First-principles data

At the DFT (PBE) level, EuSrO2 [P2/m] shows a cell volume V (Z = 3) of 202.8 Å³.